First-principles data

| compound | symmetry | functional | formation energy [eV per atom] |
|---|---|---|---|
| Cu2Hg2SnO5 | P-1 | r2SCAN+U+rVV10 | -0.9 |
| SrYGe3 | Cmcm | DFT-r2SCAN | -0.7 |